According to r2SCAN, SnScCuS₃ (No. 11) has a magnitude of e²qQ/h at the Sc site of 8.94 MHz, a Sc NQR frequency ν_NQR (highest line) of 1.87 MHz, a zz component of the Sn electric-field-gradient tensor in its principal axis system of 3.18 ×10²¹ V/m² and a Sn quadrupolar asymmetry parameter η_Q of 0.08. According to mBJ, 9R-barium metagermanate has a m_e* of 0.41 mₑ. At the r2SCAN+rVV10 level, the tetragonal MgSiAs₂(001)/cubic GaAs(100) heterointerface, coincidence cell 2 (remark: not checked against measurements) shows a barrier height for holes going from MgSiAs₂ to GaAs of -0.28 eV and a barrier height for electrons going from GaAs to MgSiAs₂ of 0.24 eV. According to r2SCAN with HSE06 band edges, Cr on Ge's site in BaGeF6 (R-3m) (in the growth that favours it most) (remark: Its formation energy is below zero at every Fermi level, so either the crystal takes up this defect in bulk, or a competing phase that would limit it isn't listed) has a defect formation energy E^f for a mid-gap Fermi level of -0.28 eV. According to r2SCAN+rVV10, MgSb₂ (No. 71) has an elastic modulus c11 of 87.5 GPa, an elastic modulus c12 of 22.0 GPa, an elastic modulus c13 of 62.4 GPa, an elastic modulus c22 of 142 GPa, an elastic modulus c23 of 13.7 GPa and an elastic modulus c33 of 88.7 GPa. At the r2SCAN+SOC level, mobile electrons in lanthanum lutetium oxide (LaLuO₃) (No. 62) shows a Seebeck coefficient α for a doping density of 1e+18/cm³ at 900 K of -811 μV K⁻¹, a Seebeck coefficient α for a doping density of 1e+19/cm³ at 900 K of -613 μV K⁻¹, a Seebeck coefficient α for a doping density of 1e+20/cm³ at 900 K of -415 μV K⁻¹ and a Seebeck coefficient α for a doping density of 1e+21/cm³ at 900 K of -222 μV K⁻¹. At the PBEsol level, Se substituting for Cu in spinel GeCu2O4 (I41/amd) (1 in 8) (remark: not the ground state; doubtful: it relaxed to a cell whose proportions differ from the given one's by over 8%) shows a density of states within about 0.4 eV of the Fermi energy of 0.330 states/eV per atom, a degree of spin polarisation around E_F of -14.01 %, a total spin moment per cell of 5.725 Bohr magnetons and a largest local magnetic moment (spin contribution) of 0.574 Bohr magnetons. At the r2SCAN+rVV10 level, Fr₅Br₄Cl (No. 71) shows an average QTAIM atomic volume of Fr of 46.1 Å3, an average QTAIM atomic volume of Br of 48.1 Å3 and an average QTAIM atomic volume of Cl of 41.0 Å3. At the r2SCAN level, TcGaCa₂O₆ (No. 14) shows a zz component of the Ca electric-field-gradient tensor in its principal axis system of -2.10 ×10²¹ V/m², a Ca quadrupolar asymmetry parameter η_Q of 0.51, a magnitude of e²qQ/h at the Ca site of 2.07 MHz, a Ca NQR frequency ν_NQR (highest line) of 0.432 MHz, a zz component of the Ga electric-field-gradient tensor in its principal axis system of 1.63 ×10²¹ V/m² and a Ga quadrupolar asymmetry parameter η_Q of 0.98. According to r2SCAN+rVV10, monoclinic Ta₂Se₃(101̄)/t-HfO₂(001), coincidence cell 2 (remark: this method failed a lab check: work of separation) has a work of separation per unit area of 0.336 J/m^2. According to r2SCAN+U, ReCrO₄ (No. 12) (remark: may be too low, without LO-TO splitting) has an upper limit of the phonon spectrum of 830 cm-1. According to Boltzmann equation in r2SCAN, Y2SiS (I41/amd) has a fraction of the phonon thermal conductivity carried by interband tunneling at 300 K (r2SCAN BTE) of 1.19 % and a mean relative phonon linewidth at 300 K (BTE, r2SCAN) of 0.78 %. At the r2SCAN+rVV10 level, Nb₃Te₅ (No. 1) shows an average QTAIM atomic volume of Nb of 16.2 Å3 and an average QTAIM atomic volume of Te of 31.4 Å3. At the r2SCAN+rVV10 level, RbNpH2Br8 (P-1) shows a convex hull distance ΔE_hull of 43 meV atom⁻¹, a cohesive energy per atom of 2.94 eV atom⁻¹, a crystal density of 4.06 g/cm^3 and a heat of formation with spin-orbit effects included of -1.087 eV atom⁻¹. According to r2SCAN+SOC, hole-type charge carriers in BiAgCa (No. 186) (remark: The undoped crystal's own electrons and holes change the coefficient by 10 μV/K or more up to 10²⁰ per cm³ at 300 K, up to 10²⁰ at 600 K and up to 10²⁰ at 900 K, and the second set's often at heavier doping and lower temperature too. Those values, of which some even have their sign reversed, hang on the overlap, and on giving electrons and holes the same relaxation time. r2SCAN can close a real gap. HSE06 gives these bands no gap) has a Seebeck coefficient α for a doping density of 1e+18/cm³ at 600 K of -61 μV K⁻¹, a Seebeck coefficient α for a doping density of 1e+19/cm³ at 600 K of -56 μV K⁻¹ and a Seebeck coefficient α for a doping density of 1e+20/cm³ at 600 K of 1 μV K⁻¹. According to LDA, Ca2MgN2 (Cc) has a formation enthalpy of -1.0 eV atom⁻¹.